At the r²SCAN level, TiCrSi2 (Pbam) shows a unit cell volume of 639.4 Å³ and a number of atoms in the cell of 48.

At the r2SCAN+SOC level, Ta3Nb3C4 (Amm2) shows a unit cell volume of 241.1 Å³ and a number of formula units Z of 2.